tetragonal CdZnLi2P2 [No. 115] by PET-OMAD-S+D3(BJ) (machine-learned potential) -> unit cell volume 96.10 Å³, number of atoms in the cell 6
trigonal Ti2SiMoC4 [No. 156] by mBEEF -> unit cell volume 97.61 Å³, number of atoms in the cell 8
orthorhombic Sn6NiCo5 [No. 65] by PBEsol -> unit cell volume 359.8 Å³, number of formula units Z 2
tetragonal Ru2HfB2 [No. 139] by r2SCAN+SOC -> unit cell volume 120.2 Å³, number of formula units Z 2, volume per atom 12.02 Å³
TiRu2Al [P4/mmm] by PET-MAD-S 1.6 (machine-learned potential) -> unit cell volume 55.75 Å³, number of formula units Z 1, volume per atom 13.94 Å³
orthorhombic Cr11MoSi24 [No. 22] by r2SCANh -> unit cell volume (Z = 4) 1670 Å³
rhombohedral Os3NiSc2 [No. 166] by r2SCAN -> unit cell volume (hexagonal axes) 284.0 Å³, number of formula units Z 3
Zn2SnGeP4 [I-4] by HSE06 -> unit cell volume 342.9 Å³, number of atoms in the cell 16, volume per atom 21.43 Å³
WO3 [P63cm] by r2SCAN -> unit cell volume (Z = 6) 362.4 Å³
orthorhombic HgCu2SiS4 [No. 31] by SOGGA -> unit cell volume (16 atoms) 297.0 Å³
A15 IrNb3 by revPBE -> unit cell volume 138.9 Å³, number of atoms in the cell 8, volume per atom 17.36 Å³
trigonal thallium aluminum molybdate (TlAlMo2O8) [No. 164] by HSE06 -> unit cell volume (12 atoms) 205.0 Å³